First-principles data

We ran r2SCAN+U on Ra₂NbMoO₆ (Fm3̄m) and found that its average electron effective mass is 0.72 mₑ. When C₁₂H₁₂Br₂CdN₂O₂ (P1̄) is calculated with r2SCAN+rVV10, the average electron effective mass is 2.60 mₑ. When Zn₂HfO₄ (C2/m) is calculated with DFT-PBEsol, the average electron effective mass is 0.34 mₑ. We ran r2SCAN+rVV10 on C₉H₁₀O₄ (P2₁) and found that its average electron effective mass is 7.30 mₑ. We ran DFT-r2SCAN on Mg6TiO8 (Fm-3m) (remark: doubtful) and found that its average electron effective mass is 3.06 mₑ. When ZnCdGa₄O₈ (F4̄3m) is calculated with PBEsol+D3(BJ), the average electron effective mass is 0.21 mₑ. We ran DFT-r2SCAN on Tl₂TcCl₂F₄ (C2/m) and found that its average electron effective mass is 20.00 mₑ. We ran DFT-r2SCAN on Sr₂ZnNpS₅ (Cmc2₁) and found that its average electron effective mass is 12.00 mₑ.